Calculated properties

r2SCAN gives a dilute Cu solute in MoRu3 (P-6m2) (remark: it replaces Mo; with a chemical potential of 0.0 eV for the replaced atom) a heat of solution ΔH_sol from the pure element of 0.01 eV.

r2SCAN predicts that Pd in dilute solid solution in Ge6Mn6Zr (P6/mmm, hexagonal) (remark: it replaces Mn; with a chemical potential of -0.31 eV for the replaced atom) has a heat of solution ΔH_sol from the pure element of 0.13 eV.